Calculated properties

r2SCAN+U+rVV10 run on NH₄CoPO₄·H₂O (Pnma, orthorhombic) finished: crystallographic density Dx = 2.72 g/cm3 [expt.: NH4CoPO4(H2O) (orthorhombic, Pmn21): density 2.66 g/cm³]
DFT-PBEsol run on InGaZnO4 (R3m), -1.5% uniaxial strain along [1-100] finished: cell volume per atom = 12 Å3/atom
DFT-r2SCAN run on Ni₃AuGa₂ (P4/mmm, tetragonal) finished: worst-axis ρ0λ = 10.8 ×10⁻¹⁶ Ω m²
DFT-r2SCAN run on Na₂TeO₄ (disodium tellurate) (Pbcn, orthorhombic), at 300 K finished: frequency below which phonons contribute 50% of κL = 71 cm-1, frequency below which phonons contribute 90% of κL = 406 cm-1
DSH run on ordered Cd₀.₇₅Zn₀.₂₅S (R3m, rhombohedral), neutral Zn self-interstitial, 32-atom cell finished: calculated maximum gap around the Fermi energy = 1.200 eV, calculated energy gap between occupied and unoccupied states = 0.915 eV, total magnetization of the cell = 0.000 Bohr magnetons, maximum spin magnetic moment on a single atom = 0.000 Bohr magnetons
r2SCAN+rVV10 with HSE06 band edges run on Cs2Te3 (Cmc21), Br on Te's site, site 8b at 0.25 0.33 0.85 finished: zero-phonon line for hole capture in charge state 0 = 0.66 eV, E_rel (h⁺ capture at q = 0) = 0.20 eV, mean energy of the phonons coupled to hole capture by a centre of charge 0 = 9 meV, S (Huang–Rhys, lower bound) for h⁺ capture at q = 0 = 23.2, classical nonradiative hole-trapping barrier (defect charge 0 before capture) = 0.26 eV, vertical emission energy for radiative hole capture by the 0 state = 0.46 eV
DFT (LDA) run on InAl₂PAs₂ (I-4m2, tetragonal) finished: electron band mass = 0.11 m₀
DFT-r2SCAN run on NiSi (Pmmn) finished: N_3d(EF) of Ni in states/(eV·Ni atom) = 0.26, N_3p(EF) of Si in states/(eV·Si atom) = 0.16
GAM run on ordered Ga₀.₅Al₀.₅Sb (I-42d, tetragonal), Ti replacing Al, 1 in 10 (remark: doubtful: it includes the strain energy of another functional's geometry) finished: ΔE_sub = 0.7 eV
DFT-r2SCAN run on CaCuO2 (P21/m) finished: minimum first-shell distance around Cu = 1.845 Å, maximum distance from Cu to its first-shell neighbors = 1.867 Å
MACE-MPA-0 (machine-learned potential) run on PdNiCuAl (I-4m2, tetragonal) finished: cell volume per atom = 13 Å3/atom
PET-MAD-S 1.6 (machine-learned potential) run on Ta₂NbIr₃Al₃ (Amm2, orthorhombic) finished: cell volume per atom = 16 Å3/atom
DFT-HSE06 run on GeSbTe₃ (R3m, rhombohedral) finished: calculated Eg = 0.0 eV
r2SCAN+U shifted to the HSE06 gap run on Ni₅Te₂O₁₂ (C2, monoclinic) finished: refractive index (589 nm, 31° from c) = 2.37, refractive index n at 18° from [100] (λ = 589 nm) = 2.52, nb(589 nm) = 2.58
r2SCAN+U run on TlNiTc₂O₈ (C2/m, monoclinic) finished: total magnetic moment per atom = 0.1 μ_B/atom
DFT-r2SCAN run on Rb₂KThF₈ (I-4m2, tetragonal) finished: cell volume per atom = 20 Å3/atom
DFT-r2SCAN run on CoRh₆Pd (C2/m, monoclinic) finished: modulus of the palladium nuclear quadrupole coupling e²Qq/h = 16.1 MHz, highest NQR transition frequency for Pd = 4.77 MHz
PBEsol on HSE06 bands with spin–orbit coupling run on wurtzite boron phosphide (P6₃mc, hexagonal), +0.5% biaxial strain in the (10-10) plane (remark: doubtful) finished: isotropic average of the electron mobility at T = 300 K = 3527 cm²/Vs, electron mobility at 300 K averaged over directions in the strained plane = 3879 cm²/Vs, mobility of electrons along the normal to the strained plane at T = 300 K = 2824 cm²/Vs, directionally averaged hole mobility at 300 K = 2633 cm²/Vs, mean mobility of holes parallel to the strained plane at 300 K = 1929 cm²/Vs, μh,⊥ (⊥ to strained plane, T = 300 K) = 4042 cm²/Vs [expt.: unstrained BP (F-43m): electron mobility 40 cm²/(V s) (300 K); unstrained BP (sphalerite, F-43m): hole mobility 70 cm²/(V s) (300 K, low-temperature form)]
DFT-r2SCAN run on Hg₆TiV₂S₆ (R-3, rhombohedral) finished: cell volume per atom = 23 Å3/atom
DFT-PBEsol run on In₂ZrF₆ (C2/m, monoclinic), +2% uniaxial strain along [100] finished: low-frequency dielectric constant = 25
DFT-r2SCAN run on CaPtF₆ (calcium hexafluoroplatinate) (R-3, rhombohedral) finished: bulk modulus B = 18 GPa
DFT-r2SCAN run on Er₃Au₃Sb₄ (I-43d, cubic) (remark: 4f levels left out) finished: pressure derivative of the band gap = -3.3 meV/GPa, calculated slope of Eg versus the natural logarithm of volume = 0.30 eV, calculated direct band gap deformation potential ∂Eg,dir/∂ln V = -1.21 eV, incompressibility K = 89.9 GPa
r2SCAN+rVV10 run on CaSeO₄·2H₂O (C2/c, monoclinic) finished: E_above_hull = 3 meV/atom, E_coh = 4.08 eV per atom, crystallographic density Dx = 2.83 g/cm3 [expt.: density 2.75 g/cm³ (monoclinic)]
DFT-r2SCAN run on Sr₃MgPdO₆ (R-3c, rhombohedral), at 300 K finished: phonon frequency below which 50% of the heat is carried for a grain size of 100 nm = 88 cm-1, phonon frequency below which 90% of the heat is carried for a grain size of 100 nm = 219 cm-1